DFT results

Ba2LaNbO6 in C2/m | PET-MAD-S 1.6 (machine-learned potential) | softest optical mode frequency at q = 0 (negative if unstable) 49.73 cm⁻¹
(In2O3)0.25(ZnO)0.462(ZrO2)0.287 glass | r2SCAN+rVV10 (remark: a learned potential made the glass) | harmonic c_V at 500 K 0.486 J/(g K) | harmonic c_V at 600 K 0.499 J/(g K)
Y2CuAl8 in P4/mmm | r²SCAN | L* value 81 | a* -1 | b* -4 | C*_ab 4
Ga2GeCl8 in C2/m | r2SCAN+rVV10 | cell volume per atom 27 Å^3/atom